Calculated properties

Task: estimate the rev-vdW-DF2 result for orthorhombic Li₂SiSSe₂ in Imm2, no. 44.
Answer: electron band mass 0.45 m₀

Task: estimate the r2SCAN result for orthorhombic LaInS₃ in Pnma, no. 62.
Answer: electron band mass 0.61 m₀

Task: estimate the r2SCAN result for monoclinic CaPb₃Ge₂O₈ in C2, no. 5 (+1% [010] uniaxial strain).
Answer: electron band mass 1.28 m₀

Task: estimate the r2SCAN result for monoclinic Ba₂Ga₂SiO₇ in P2₁, no. 4.
Answer: electron band mass 0.42 m₀

Q: What does rVV10 give for triclinic C₄H₅NO₄Se in P1̄, no. 2 (lattice fixed to that of C₄H₅NO₄S) (remark: doubtful)?
A: The electron band mass is 1.76 m₀.

Q: What does r2SCAN+rVV10 give for triclinic BaCu₂SiSe₃S in P1, no. 1?
A: The electron band mass is 0.44 m₀.

Q: What does PBEsol give for triclinic ordered Al₀.₅In₀.₅P₀.₅As₀.₂₅Sb₀.₂₅ in P1, no. 1?
A: The electron band mass is 0.10 m₀.

Task: estimate the r2SCAN+U result for monoclinic MgFe₂Mo₂O₈Cl₂ in C2/m, no. 12.
Answer: electron band mass 2.90 m₀

Q: What does r2SCAN give for monoclinic Na₂MnSn₂S₆ in C2/m, no. 12?
A: The electron band mass is 0.85 m₀.

Task: estimate the PBEsol+U result for monoclinic MgZnHfO₄ in Cm, no. 8.
Answer: electron band mass 0.41 m₀

Task: estimate the PBEsol result for tetragonal Sr₃Sc₂O₅Se in P4/mmm, no. 123.
Answer: electron band mass 0.51 m₀

Task: estimate the GAM result for orthorhombic BaSrCdCl₆ in Imm2, no. 44.
Answer: electron band mass 0.68 m₀

Task: estimate the r2SCAN result for orthorhombic RbPrNb₂O₇ in Imma, no. 74.
Answer: electron band mass 0.63 m₀

Q: What does r2SCAN give for trigonal BiRhTeO₆ in P3̄1c, no. 163?
A: The electron band mass is 0.70 m₀.

Q: What does r2SCAN give for rhombohedral PdTiF₆ in R3̄, no. 148?
A: The electron band mass is 13.00 m₀.

Q: What does r2SCAN+rVV10 give for orthorhombic SrCaMnTe₃ in Cmcm, no. 63?
A: The electron band mass is 0.58 m₀.

Task: estimate the r2SCAN result for monoclinic Ag₃Ga(PO₄)₂ in C2/m, no. 12.
Answer: electron band mass 0.51 m₀

Q: What does PBEsol+D3 give for rhombohedral Mg₃In₂O₆ in R3m, no. 160?
A: The electron band mass is 0.27 m₀.

Q: What does r2SCAN give for 6H-LiBa₃Ir₂O₉?
A: The electron band mass is 4.50 m₀.

Measurements on unstrained ZnO (phase not stated) find an electron mass of 0.24 m_e (single crystal, bare mass, above LO phonon frequency, Faraday effect).
Task: estimate the PBEsol result for trigonal ZnO in P3m1, no. 156 (-2.4% [112̄0] uniaxial strain).
Answer: electron band mass 0.12 m₀

Q: What does r2SCAN+rVV10 give for K2MgHfSe4 in P2/m?
A: The electron band mass is 0.54 m₀.

Q: What does r2SCAN+U+rVV10 give for CsHgNiCl6 in C2?
A: The electron band mass is 18.00 m₀.

Q: What does HLE17 give for triclinic C₄Br₄S₃ in P1̄, no. 2 (remark: doubtful)?
A: The electron band mass is 2.20 m₀.

Q: What does r2SCAN give for monoclinic LaHgO₂Br in P2₁/m, no. 11?
A: The electron band mass is 0.54 m₀.

Task: estimate the r2SCAN result for orthorhombic Eu₂Si₂O₇ in Pnma, no. 62.
Answer: electron band mass 18.00 m₀

Task: estimate the r2SCAN+U result for monoclinic Li₄CrSbO₆ in C2, no. 5.
Answer: electron band mass 0.88 m₀

Task: estimate the rVV10 result for monoclinic C₄H₃N₃ in Pc, no. 7 (remark: doubtful).
Answer: electron band mass 3.19 m₀

Task: estimate the r2SCAN result for Pb5Zr3Ti2O15 in Cmm2.
Answer: electron band mass 1.40 m₀

Task: estimate the r2SCAN result for orthorhombic CsClF₂ in Pnnm, no. 58.
Answer: electron band mass 5.50 m₀

Q: What does r2SCAN give for trigonal GdPdSbO₆ in P312, no. 149?
A: The electron band mass is 2.50 m₀.

Task: estimate the r2SCAN result for monoclinic Sb₂Te₂Se in P2₁/m, no. 11.
Answer: electron band mass 0.20 m₀

Q: What does PBEsol give for triclinic Zn₃Cd₃S₅Se in P1, no. 1 (lattice fixed to that of Mg₃Zn₃S₅Se)?
A: The electron band mass is 0.14 m₀.